## Al3NbO14Si2Sr3 [P321]
r²SCAN results
C_V at 50 K: 62 J/(mol K)
C_V at 100 K: 163 J/(mol K)
C_V at 200 K: 308 J/(mol K)
C_V at 298 K: 398 J/(mol K)
C_V at 600 K: 511 J/(mol K)
C_V at 1000 K: 550 J/(mol K)